{"compound": "Ni2AgIO6", "space_group": "R3", "method": "PBE0", "remark": "not the ground state", "volume per atom [A^3/atom]": 11.6}
{"compound": "strontium zinc arsenide (SrZn2As2)", "space_group": "P-3m1", "system": "hole carriers", "method": "r2SCAN + spin-orbit coupling", "remark": "The undoped crystal's own electrons and holes change the coefficient by 10 μV/K or more up to 10¹⁹ per cm³ at 900 K, and the second set's often at heavier doping and lower temperature too. Those values hang on the gap, and on giving electrons and holes the same relaxation time. r2SCAN usually makes a gap too narrow. HSE06 gives these bands a gap of 1.05 eV", "thermoelectric power at 600 K and a carrier density of 1e+18 cm⁻³ [μV/K]": 490, "thermoelectric power at 600 K and a carrier density of 1e+19 cm⁻³ [μV/K]": 307, "thermoelectric power at 600 K and a carrier density of 1e+20 cm⁻³ [μV/K]": 146, "thermoelectric power at 600 K and a carrier density of 1e+21 cm⁻³ [μV/K]": 58}
{"compound": "HfTiV6", "space_group": "P4mm", "system": "1 + 1 superlattice", "method": "DFT-PBEsol", "density of states N(E) averaged over approximately EF ± 0.4 eV [states/eV per atom]": 1.580, "highest Γ-point phonon frequency of the simulation cell [cm-1]": 266.9}
{"compound": "Sr-Ag-Zn-Sn compound Sr2Ag4ZnSn3", "space_group": "P-4m2", "method": "DFT-r2SCAN", "reflectance at 450 nm [%]": 43, "reflectance at 550 nm [%]": 63, "reflectance at 633 nm [%]": 64, "reflectance at 650 nm [%]": 65}
{"compound": "Au2BaGeS4 (010) surface", "space_group": "C2221", "system": "outermost layer Ba, subsurface 2 S, from the bulk band edges", "method": "DFT-HSE06", "conduction band minimum below the vacuum level [eV]": 2.68}
{"compound": "SnIn2TeO8", "space_group": "Cmmm", "method": "DFT-r2SCAN", "B/G": 2.25, "longitudinal elastic wave velocity (vl) [km/s]": 6.52, "sound velocity vT (shear mode) [km/s]": 3.44, "average sound velocity [km/s]": 3.85, "θD [K]": 495, "minimum lattice thermal conductivity κ_min [W/(m K)]": 1.4}
{"compound": "indium aluminum arsenide (InAl2As3)", "space_group": "Cmc21", "system": "(100) facet, 12.3 Å thick layer", "method": "DFT-r2SCAN", "surface formation energy [J m⁻²]": 0.73}
{"compound": "Bi4Sb3Br21", "space_group": "R3", "method": "DFT-HSE06", "calculated smallest valence-to-conduction band separation at the same k-point [eV]": 2.41, "calculated electronic band gap Eg with SOC included [eV]": 1.49}